Fm$\bar{3}$m MgS(100)/Aea2 Si$_2$CN$_4$(100) interface / r²SCAN+rVV10 / work of separation 0.68 J/m² / shortest distance across 2.02 Å / interface dipole -1.53 eV
Fm$\bar{3}$m Pt(111)/P6$_3$/mmc Mg(0001) interface, coincidence cell 2 / r²SCAN+rVV10 / work of separation 3.71 J/m² / shortest distance across 2.47 Å / contact potential 1.84 eV